Simulation summary

HSE06 hybrid DFT predicts that lead metatantalate (PbTa2O6) (P-31m, No. 162) has a unit cell volume of 131.8 Å³ and a number of atoms in the cell of 9.
DFT-LDA gives boron monosulfide (BS) (P-3m1, No. 164) a unit cell volume (4 atoms) of 54.14 Å³ and a volume per atom of 13.54 Å³.
DFT (PBEsol) predicts that Co3Pt4Cu (P4/mmm, No. 123) has a volume of the conventional unit cell of 104.3 Å³ and a number of atoms in the cell of 8.
AM05 gives β-aluminium hydride a cell volume V of 762.7 Å³ and a number of atoms in the cell of 64.
PET-OMat-S (machine-learned potential) predicts that Hf4Nb3 (I4/mmm, No. 139) has a volume of the conventional unit cell (14 atoms) of 286.9 Å³.
r2SCAN meta-GGA predicts that NbTa4PtAl2 (Pm, No. 6) has a unit-cell volume of 134.6 Å³, a number of atoms in the cell of 8 and a volume per atom of 16.82 Å³.
MACE-MPA-0 (machine-learned potential) gives SnZrS2 (R-3m) a volume of the unit cell (hexagonal axes, 12 atoms) of 274.9 Å³ and a volume per atom of 22.91 Å³.
r2SCAN meta-GGA predicts that TiSnO4 (P2/c) has a cell volume V (12 atoms) of 132.2 Å³ and a volume per atom of 11.02 Å³.
HSE06 hybrid DFT predicts that CsRb2BiF6 (Pmmm, No. 47) has a unit cell volume of 208.0 Å³ and a number of formula units Z of 1.
r2SCAN meta-GGA predicts that NaAmBO3 (C2/m, No. 12) has a cell volume (Z = 4) of 294.0 Å³.
r²SCAN+rVV10 gives MgVS2 (P4/mmm, No. 123) a unit cell volume of 66.96 Å³, a number of formula units Z of 1 and a volume per atom of 16.74 Å³.
DFT (PBE) gives VNbC2 (R-3m, No. 166) a volume of the conventional unit cell (hexagonal axes) of 123.1 Å³, a number of atoms in the cell of 12 and a volume per atom of 10.26 Å³.
r2SCAN meta-GGA predicts that barium monoxide (BaO) (P-43m, No. 215) has a conventional cell volume of 239.2 Å³ and a number of formula units Z of 4.
r²SCAN+rVV10 predicts that C8H9N3O2 (P-1, No. 2) has a volume of the unit cell (Z = 2) of 381.0 Å³.
r2SCAN meta-GGA predicts that Rh2AlGe2 (P-3m1, No. 164) has a unit cell volume of 77.75 Å³ and a number of atoms in the cell of 5.
r2SCAN meta-GGA gives Zr6CoAu2 (P-62m, No. 189) a unit cell volume of 181.9 Å³ and a number of formula units Z of 1.
HSE06 hybrid DFT gives Ni7Ge (Fm-3m, No. 225) (remark: doubtful) a volume of the unit cell (32 atoms) of 359.3 Å³.
PET-OMAD-S (machine-learned potential) predicts that cubic aluminum arsenide has a unit cell volume of 183.2 Å³, a number of atoms in the cell of 8 and a volume per atom of 22.90 Å³.
r2SCAN meta-GGA predicts that Nb2CuAl3 (R-3m, No. 166) has a volume of the unit cell (hexagonal axes) of 271.3 Å³ and a number of atoms in the cell of 18.
r2SCAN meta-GGA gives Ca2Pd2Zn (Immm, No. 71) a unit cell volume (10 atoms) of 212.1 Å³ and a volume per atom of 21.21 Å³.
PET-OMat-S (machine-learned potential) predicts that AuCoNi2Sn4 (P2/m, No. 10) has a unit cell volume (8 atoms) of 150.1 Å³ and a volume per atom of 18.77 Å³.
SOGGA11 predicts that Au6ZnGa (P-6m2, No. 187) has a volume of the conventional unit cell (8 atoms) of 135.4 Å³ and a volume per atom of 16.93 Å³.
vdW-DF2 predicts that antifluorite dirubidium oxide has a conventional cell volume of 335.4 Å³, a number of atoms in the cell of 12 and a volume per atom of 27.95 Å³.
HSE06+D3(BJ) gives Hf2Te3Se3 (Pm, No. 6) a volume of the conventional unit cell of 198.3 Å³ and a number of atoms in the cell of 8.
DFT (PBEsol) gives Nb11Ni (Immm, No. 71) a unit cell volume (24 atoms) of 406.0 Å³.
DFT (PBEsol) predicts that Pb2CrReO6 (Fm-3m, No. 225) (remark: doubtful) has a conventional cell volume (40 atoms) of 476.3 Å³.
DFT (PBE) predicts that Li4V2O7 (C2/m, No. 12) has a volume of the conventional unit cell of 361.1 Å³ and a number of atoms in the cell of 26.
DFT (PBE) predicts that FeTi (Pm-3m) has a unit cell volume of 25.84 Å³ and a number of formula units Z of 1.
rev-vdW-DF2 predicts that LuOBr (P4/nmm) has a conventional cell volume of 118.3 Å³ and a number of formula units Z of 2.
r2SCAN meta-GGA predicts that Sr2MoO5 (P4mm, No. 99) has a unit-cell volume (Z = 1) of 129.8 Å³ and a volume per atom of 16.23 Å³.
r2SCAN meta-GGA gives CuZnIn2 (P6_3/mmc, No. 194) a conventional cell volume (Z = 2) of 158.2 Å³.
r²SCAN+rVV10 predicts that ICl3 (P-1) has a volume of the conventional unit cell (8 atoms) of 236.1 Å³.